First-principles data

Ra2LaMoO6 in No. 12 was studied in r²SCAN+U shifted to the HSE06 gap, where its principal refractive index at 589 nm (4° from b) equals 2.27, its principal refractive index at 589 nm (axis inclined 11° to c) equals 2.27 and its refractive index at 589 nm nearly normal to the bc plane equals 2.30.
Within r²SCAN shifted to the HSE06 gap, OsOF3 in No. 19 is found to have an index of refraction along a at a wavelength of 589 nm of 2.52, a refractive index nb at 589 nm of 4.59 and a refractive index n in the crystallographic c direction at λ = 589 nm of 2.90.
NpSeBr in No. 59 was studied in r²SCAN+rVV10 shifted to the HSE06 gap, where its index of refraction along a at a wavelength of 589 nm equals 2.56, its refractive index nb at 589 nm equals 2.65 and its refractive index n in the crystallographic c direction at λ = 589 nm equals 2.27.
CoPt(NH3)4(C2O4)2·4H2O in I222 was studied in r²SCAN+U+rVV10 shifted to the HSE06 gap, where its index of refraction along a at a wavelength of 589 nm equals 1.55, its refractive index nb at 589 nm equals 1.60 and its refractive index n in the crystallographic c direction at λ = 589 nm equals 1.74.
Within r²SCAN shifted to the HSE06 gap+SOC, Sr2UO5 in No. 14 is found to have a refractive index at 589 nm for light polarized at 7° to a of 1.89, a refractive index nb at 589 nm of 1.97 and a n(589 nm) nearly ⊥ ab of 1.98.
YCmS3 in No. 63 was studied in r²SCAN shifted to the HSE06 gap, where its index of refraction along a at a wavelength of 589 nm equals 2.86, its refractive index nb at 589 nm equals 2.77 and its refractive index n in the crystallographic c direction at λ = 589 nm equals 2.72.
CoSn(PO4)2 in No. 11 was studied in r²SCAN+U shifted to the HSE06 gap, where its refractive index nb at 589 nm equals 1.74, its refractive index at 589 nm for light polarized at 29° to a equals 1.74 and its principal refractive index at 589 nm (axis inclined 28° to c) equals 1.76.
SrYAgS3 in Pnma was studied in r²SCAN shifted to the HSE06 gap, where its index of refraction along a at a wavelength of 589 nm equals 2.54, its refractive index nb at 589 nm equals 2.56 and its refractive index n in the crystallographic c direction at λ = 589 nm equals 2.51.
C2H8Cl2CuN4 in No. 15 was studied in r²SCAN+rVV10 shifted to the HSE06 gap, where its principal refractive index at 589 nm (axis inclined 56° to c) equals 1.59, its refractive index nb at 589 nm equals 1.91 and its refractive index at 589 nm for light polarized at 26° to a equals 1.93.
Bi4(P2Se6)3 in P-1 was studied in r²SCAN+rVV10 shifted to the HSE06 gap, where its refractive index at 589 nm for light polarized at 16° to a equals 3.58, its principal refractive index at 589 nm (axis inclined 34° to c) equals 3.68 and its principal refractive index at 589 nm (29° from b) equals 3.73.
Within r²SCAN shifted to the HSE06 gap, KNaTeF6 in No. 149 is found to have a refractive index at 589 nm (E ⊥ c) of 1.56 and a refractive index n in the crystallographic c direction at λ = 589 nm of 1.54.
Within r²SCAN+U+rVV10 shifted to the HSE06 gap, K3Na8Fe(NO3)2(SO4)6·6H2O in R-3 is found to have a refractive index at 589 nm (E ⊥ c) of 1.56 and a refractive index n in the crystallographic c direction at λ = 589 nm of 1.51. Experiment gives K3Na8Fe(NO3)2(SO4)6·6H2O (R-3) a refractive index of 1.502 (ungemachite, at 589 nm, in the basal plane) and a refractive index of 1.449 (ungemachite, at 589 nm, along c).
Rb3Tl3GeO8 in No. 166 was studied in r²SCAN shifted to the HSE06 gap, where its refractive index at 589 nm (E ⊥ c) equals 2.17 and its refractive index n in the crystallographic c direction at λ = 589 nm equals 1.98.
Within r²SCAN shifted to the HSE06 gap, Cs2AcIO6 in No. 166 is found to have a refractive index at 589 nm (E ⊥ c) of 1.82 and a refractive index n in the crystallographic c direction at λ = 589 nm of 1.85.
K2Ce2VS6 in No. 12 was studied in r²SCAN+rVV10 shifted to the HSE06 gap, where its refractive index along c* at a wavelength of 589 nm equals 2.47, its refractive index nb at 589 nm equals 3.06 and its index of refraction along a at a wavelength of 589 nm equals 3.19.
CoF2·2H2O in No. 2 was studied in r²SCAN+U+rVV10 shifted to the HSE06 gap, where its refractive index at 589 nm for light polarized at 38° to a equals 1.49, its principal refractive index at 589 nm (32° from b) equals 1.54 and its principal refractive index at 589 nm (axis inclined 44° to c) equals 1.55.